Calculated properties

At the r2SCAN+D3(BJ) level, Zn2Al2Se5 in P-3m1 shows a unit cell volume (Z = 1) of 199.3 Å³.

According to DFT-r2SCAN, HgIn₂S₄ (mercury indium sulfide) in #227 has a conventional cell volume of 1310 Å³ and a number of formula units Z of 8.

At the PET-OMat-S (machine-learned potential) level, PdGeSe in #29 shows a conventional cell volume (12 atoms) of 230.2 Å³.

According to DFT-PBEsol, hcp Pb in P63/mmc has a conventional cell volume of 59.80 Å³, a number of atoms in the cell of 2 and a volume per atom of 29.90 Å³.